DFT results

pyrite P2Pt, (111) facet, 3 P termination above P by r2SCAN meta-GGA → tensile surface stress averaged over directions 1.6 N/m
RuSnY4 (C2/c) by r2SCAN meta-GGA → plasma frequency 1.83 eV, rms Fermi velocity 2.18 ×10⁵ m/s, resistivity times mean free path 34.4 ×10⁻¹⁶ Ω m², lowest plasma frequency 1.40 eV, highest plasma frequency 2.30 eV, resistivity times mean free path along best axis 22.4 ×10⁻¹⁶ Ω m²
NiPtTa4 (P4/mcc) by r2SCAN meta-GGA → absorption of a small sphere in water (400 to 700 nm) 12 μm²/μm³, absorption of a small sphere in water (700 to 1350 nm) 4.0 μm²/μm³
Cu2HgS2Se2Sn (C2) by HSE06 + SOC → electron mass in the lightest direction 0.083 m_e, electron mass in the heaviest direction 0.094 m_e, electron density of states mass 0.081 m_e, effective density of conduction states at 300 K 5.7e+17 per cm³, hole mass 0.78 m_e, hole mass in the lightest direction 0.57 m_e